Computed values

1. monoclinic Na₂ZrSe₃ (sodium zirconium selenide) in C2/m, monoclinic: QSGW least direct gap by QSGW 3.09 eV